DFT results

Task: estimate the r2SCAN meta-GGA result for Ce3S4 in I-43d.
Answer: net moment per formula unit 3.99 μB

Task: estimate the DFT (PBE) result for MgCo4Ge6 in I-42m.
Answer: net moment per formula unit 0.00 μB

Q: What does r2SCAN+rVV10 give for Co5La12S in C2/m?
A: The net moment per formula unit is 0.00 μB.

Q: What does PBE+U give for Mn3Eu2O5 in Immm?
A: The net moment per formula unit is 0.00 μB.